DFT results

According to DFT (r2SCAN), monoclinic Cr2CoPt8 [C2/m] has a unit cell volume (Z = 2) of 323.4 Å³ and a volume per atom of 14.70 Å³.
At the PBE+D3(BJ) level, trigonal Ga4Se3S [P3m1] shows a unit cell volume of 191.7 Å³, a number of formula units Z of 1 and a volume per atom of 23.97 Å³.
According to r²SCAN+rVV10, trigonal BaHfV2O8 [P-3m1] has a unit cell volume of 196.3 Å³ and a number of atoms in the cell of 12.
According to PET-OMAD-S (machine-learned potential), orthorhombic MgGa2SnN4 [Amm2] has a unit cell volume (16 atoms) of 202.5 Å³.
According to DFT (r2SCAN), orthorhombic SrPtIn4 [Cmcm] has a unit cell volume (24 atoms) of 590.9 Å³ and a volume per atom of 24.62 Å³.
At the DFT (r2SCAN) level, In2Al3P4Sb [Cm] shows a unit cell volume of 480.3 Å³ and a number of formula units Z of 2.
According to SevenNet-l3i5 (machine-learned potential), monoclinic WNb [P2_1/m] has a unit cell volume of 68.30 Å³ and a number of formula units Z of 2.
At the DFT (r2SCAN) level, tetragonal Ba2SrSc2O6 [I4/mmm] shows a unit cell volume of 351.3 Å³ and a number of formula units Z of 2.
According to DFT (PBEsol), LaZrNi2Ge2 [P-3m1] has a unit cell volume of 107.3 Å³ and a number of formula units Z of 1.
At the hybrid DFT (HSE06) level, orthorhombic Sc4SbTe3 [Pmm2] shows a unit cell volume (8 atoms) of 204.4 Å³.
At the rVV10 level, trigonal GeBi4Te7 [P-3m1] shows a unit cell volume of 417.3 Å³ and a number of formula units Z of 1.
At the r²SCAN+rVV10 level, trigonal CaGe2As2S2 [P-3m1] shows a unit cell volume (Z = 1) of 169.0 Å³.
According to DFT (PBEsol), Ge5Si3 [Pm] has a unit cell volume of 172.7 Å³, a number of atoms in the cell of 8 and a volume per atom of 21.59 Å³.
According to DFT (r2SCAN), rhombohedral LuTa3ReOs3 [R-3m] has a unit cell volume (hexagonal axes) of 394.3 Å³, a number of formula units Z of 3 and a volume per atom of 16.43 Å³.
According to PET-OMat-S (machine-learned potential), rhombohedral GaAlN2 [R-3m] has a unit cell volume (hexagonal axes) of 108.9 Å³ and a number of formula units Z of 3.
According to PBE0, trigonal LiCaPO4 [P31c] has a unit cell volume (42 atoms) of 494.3 Å³ and a volume per atom of 11.77 Å³.
According to hybrid DFT (HSE06), trigonal Mo3Rh2Pt [P3m1] has a unit cell volume (Z = 1) of 88.36 Å³.
According to DFT (r2SCAN), orthorhombic PbIn2O5 [Cmcm] has a unit cell volume (Z = 4) of 479.0 Å³ and a volume per atom of 14.97 Å³.
At the r²SCAN+SOC level, tetragonal BaTiN2 [I-42d] shows a unit cell volume of 272.6 Å³, a number of formula units Z of 4 and a volume per atom of 17.04 Å³.
According to r²SCAN+U, RbSr2Cr2F11 [I4/mmm] has a unit cell volume of 490.9 Å³ and a number of atoms in the cell of 32.
At the MACE-MPA-0 (machine-learned potential) level, trigonal Sn2Pb3Si3 [P3m1] shows a unit cell volume of 250.7 Å³ and a number of atoms in the cell of 8.
At the DFT (r2SCAN) level, hexagonal LuCuGa [P6_3/mmc] shows a unit cell volume of 107.3 Å³ and a number of atoms in the cell of 6.
At the DFT (PBEsol) level, tetragonal Tb2Al [I4/mcm] shows a unit cell volume (Z = 4) of 308.0 Å³ and a volume per atom of 25.67 Å³.
According to PET-OMat-S+D3(BJ) (machine-learned potential), orthorhombic RuS2 [Pnnm] has a unit cell volume of 90.14 Å³ and a number of atoms in the cell of 6.